Pt5Ag6 (Cm, No. 8), neutral missing Pt atom (v_Pt) (next to 7 Ag and 5 Pt), 33 atoms per supercell | r²SCAN | near-Fermi-level density of states (DOS, window half-width ≈ 0.4 eV) 0.523 states/eV per atom
BaCu (P6_3/mmc, No. 194) | GGA-PBEsol | near-Fermi-level density of states (DOS, window half-width ≈ 0.4 eV) 0.764 states/eV per atom